DFT results

We ran r2SCAN meta-GGA on Zn2Pt3Ti3 (No. 71) and found that its states at Fermi level with spin-orbit coupling is 0.40 per eV per atom and its cohesive energy with spin-orbit coupling is 4.82 eV/atom.

We ran HSE06 hybrid DFT on AgPdCa4 (No. 124) and found that its density of states within about 0.4 eV of the Fermi level is 0.600 states/eV per atom.

We ran HSE06 hybrid DFT on a nitrogen-on-oxygen substitution in barytocalcite barium calcium carbonate (Wyck. 4f, x/a = 0.35, y/b = 0.54, z/c = 0.11) and found that its transition level above valence band (+1/0) is 1.12 eV, its transition level below conduction band (+1/0) is 5.61 eV, its transition level above valence band (0/-1) is 2.69 eV and its transition level below conduction band (0/-1) is 4.03 eV.

When the (110) facet of InFrO2 (No. 122) (11.2 Å thin film) is calculated with r2SCAN meta-GGA, the surface ionization energy is 4.6 eV.